Computed values

| Compound | Symmetry | System | Method | Remark | Substitution energy [eV] |
|---|---|---|---|---|---|
| Hf₁₀VSnSb₄ | C2 | Zr atom occupying a Hf lattice site (6-fold site), substituted fraction x = 1/20 | PBEsol | - | -0.3 |
| Sc4SbS2 | P21/m | B substituting for S, 1 in 8 | PBEsol | - | 3.2 |
| TiNb₅Al₂C₄ | P3m1 | Sn atom occupying a Nb lattice site (site 2 of 5), substituted fraction x = 1/20 | PBEsol | - | 3.9 |
| TiSi₂ | P3₂12 | Zn atom occupying a Si lattice site, substituted fraction x = 1/18 | SOGGA | - | 1.7 |
| ZrTa₂Si₂ | P4/mbm | Hf atom occupying a Zr lattice site, substituted fraction x = 1/6 | MACE-MPA-0 (machine-learned potential) | - | 0.0 |
| ScNbAs | P4/nmm | Hf atom occupying a Sc lattice site, substituted fraction x = 1/8 | r²SCAN-L | doubtful: it includes the strain energy of another functional's geometry | 0.5 |
| ZrNb3CN3 | P3m1 | P substituting for N (site 1 of 3), 1 in 12 | PBEsol | - | 3.0 |
| Hg₃Zn₅S₅Se₃ | P3m1 | Br atom occupying a Se lattice site (next to 4 Hg), substituted fraction x = 1/9 | r2SCAN | - | 0.2 |
| rock-salt InN | - | Zn atom occupying an In lattice site, substituted fraction x = 1/16 | r²SCAN+rVV10 | - | 1.3 |
| Ti₃Mn₈Al | P3m1 | vanadium atom occupying a Ti lattice site (next to 3 Al, 12 Mn and 1 Ti), substituted fraction x = 1/9 | r2SCAN | - | 0.6 |
| La3Rh2In3 | P31m | Hg substituting for In, 1 in 9 | HSE06 | doubtful: it includes the strain energy of another functional's geometry | 0.0 |
| hexagonal YGaO₃ | P6₃cm | S atom occupying an O lattice site (site 3 of 4), substituted fraction x = 1/18 | OFR2 | doubtful: it includes the strain energy of another functional's geometry | 3.5 |